DFT results

When scandium zirconate [P1, no. 1] is calculated with DFT (r2SCAN) (remark: signs depend on the cell's orientation), the ions' part of the Pockels coefficient (r22) is 0.33 pm/V, the ions' part of the Pockels coefficient (r32) is -0.30 pm/V, the ions' part of the Pockels coefficient (r11) is 0.26 pm/V, the ions' part of the Pockels coefficient (r12) is -0.25 pm/V, the ions' part of the Pockels coefficient (r33) is 0.17 pm/V and the ions' part of the Pockels coefficient (r43) is -0.10 pm/V. We ran DFT (r2SCAN) on α-quartz silicon(IV) oxide and found that its strongest infrared line is 1072 cm-1, its strongest infrared line's intensity is 1151 km/mol, its total infrared intensity is 2476 km/mol and its highest polar longitudinal frequency is 1243 cm-1. When BAlN2 [Pca21, no. 29] is calculated with DFT (r2SCAN), the volume is 7.9 Å³ per atom. We ran r2SCAN+SOC on YBaO6I [P312, no. 149] and found that its hole mass (harmonic mean over directions) is 1.486 m_e. When CrB-type NiB(010) deposited on trigonal B2O3(01-11) is calculated with r2SCAN+rVV10 with HSE06 band edges (remark: this method failed a lab check: a barrier's change between two metals on one substrate), the electron barrier is 3.33 eV and the hole barrier is 5.19 eV. We ran rVV10 on MgSnO3 [P21/m] (on the lattice of MgGeO3) and found that its lowest optical phonon at the zone centre (negative if imaginary) is 24.31 cm⁻¹. We ran DFT (r2SCAN) on ZrHfSi4C6 [Cm, no. 8] and found that its lowest optical phonon at the zone centre (negative if imaginary) is 111.8 cm⁻¹. We ran r2SCAN+rVV10 on C16H13NO2S [Cc, no. 9] and found that its energy above hull is 233 meV/atom, its cohesive energy is 5.14 eV/atom and its density is 1.49 g/cm³. When Nb2RuIr3 [Cmmm] is calculated with DFT (r2SCAN), the shear modulus is 150 GPa, the Young's modulus is 386 GPa, the Poisson ratio is 0.29, the density is 15.8 g/cm³, the hydrostatic bulk modulus is 302 GPa and the universal anisotropy index is 0.51. When C at the O position (C_O) in Ag5PO4Se [P4/nmm, no. 129] is calculated with hybrid DFT (HSE06), the transition level above valence band (+1/0) is 0.01 eV, the transition level below conduction band (+1/0) is 1.34 eV, the transition level above valence band (0/-1) is 1.25 eV and the transition level below conduction band (0/-1) is 0.10 eV. When Cd4Te3Se [Pmm2] is calculated with r2SCAN+rVV10, the electrons per atom (filled shells, Cd 4d) is 10, the band centre from the valence band top (filled shells, Cd 4d) is -8.29 eV, the electrons per atom (filled shells, Te 5s) is 1.9, the band centre from the valence band top (filled shells, Te 5s) is -10.76 eV, the electrons per atom (filled shells, Te 5p) is 5.1 and the band centre from the valence band top (filled shells, Te 5p) is -1.96 eV. When Ga3Y10Te3 [P-62m, no. 189] is calculated with DFT (r2SCAN), the states at the Fermi level per eV per atom of its element (Y 4d) is 0.82, the states at the Fermi level per eV per atom of its element (Ga 4s) is 0.006, the states at the Fermi level per eV per atom of its element (Ga 4p) is 0.13, the states at the Fermi level per eV per atom of its element (Te 5s) is 0.007 and the states at the Fermi level per eV per atom of its element (Te 5p) is 0.054. We ran hybrid DFT (HSE06) on Ti4CaSr3O12 [C2, no. 5] and found that its calculated band gap is 3.62 eV. When GaCuNaBO4 [I-4, no. 82] (constrained to the CuAgGaBO4 lattice) is calculated with MACE-MPA-0 (machine-learned potential) (remark: without LO-TO splitting), the highest zone-center phonon is 808 cm⁻¹. When BaYCuTe3 [P21/m] is calculated with r2SCAN+rVV10, the field gradient Vzz (Cu) is 1.39 ×10²¹ V/m², the field gradient's asymmetry (Cu) is 0.24, the quadrupole coupling size (Cu) is 7.42 MHz and the highest NQR line (Cu) is 3.74 MHz. When Zn2Au4Mg5 [C2/m, no. 12] is calculated with DFT (r2SCAN), the plasma frequency is 6.22 eV, the rms Fermi velocity is 10.5 ×10⁵ m/s, the resistivity times mean free path is 14.1 ×10⁻¹⁶ Ω m², the lowest plasma frequency is 5.46 eV, the highest plasma frequency is 6.79 eV and the resistivity times mean free path along best axis is 12.4 ×10⁻¹⁶ Ω m². We ran r2SCAN with HSE06 band edges on antisite La on the Ba sublattice (La_Ba) in ZnLa2BaO5 [I4/mcm, no. 140] (remark: further charges may be stable) and found that its unpaired electrons (charge +1) is 0.00 and its unpaired electrons (charge 0) is 1. We ran hybrid DFT (HSE06) on ZnCd2MgO4 [R3m, no. 160] (under +3.6% shear between [0001] and [11-20]) and found that its lowest optical phonon at the zone centre (negative if imaginary) is 34.23 cm⁻¹. We ran DFT (r2SCAN) on the (010) surface of La3RuSi3 [C2/m] (ending in La3RuSi3 over La3RuSi3) and found that its surface energy is 1.37 J/m². When VMn2Ir [Fm-3m] is calculated with DFT (r2SCAN), the interband ε2 (3 eV) is 24 and the interband ε2 (5 eV) is 10. We ran HSE06 with spin–orbit coupling on holes in AlVO4 [Cmcm] and found that its highest power factor over relaxation time (300 K) is 7.6 ×10¹⁰ W/(m K² s), its highest power factor over relaxation time (600 K) is 21 ×10¹⁰ W/(m K² s) and its highest power factor over relaxation time (900 K) is 32 ×10¹⁰ W/(m K² s). When Ga2CuPd [P4/mmm, no. 123] is calculated with DFT (r2SCAN), the plasma frequency is 7.21 eV, the rms Fermi velocity is 10.3 ×10⁵ m/s, the resistivity times mean free path is 10.0 ×10⁻¹⁶ Ω m², the lowest plasma frequency is 7.17 eV, the highest plasma frequency is 7.30 eV and the resistivity times mean free path along best axis is 9.26 ×10⁻¹⁶ Ω m². When holes in SnHgAg2TeS3 [Cm, no. 8] is calculated with HSE06 with spin–orbit coupling, the Seebeck coefficient at 300 K (doping 1e+18 per cm³) is 572 μV/K, the Seebeck coefficient at 300 K (doping 1e+19 per cm³) is 375 μV/K, the Seebeck coefficient at 300 K (doping 1e+20 per cm³) is 191 μV/K and the Seebeck coefficient at 300 K (doping 1e+21 per cm³) is 51 μV/K. When a dilute Ba solute in Nb6Zn7 [R-3m] is calculated with DFT (r2SCAN) (remark: it replaces Nb), the heat of solution at saturation is 3.61 eV and the change of volume is 16.2 Å³ per solute atom.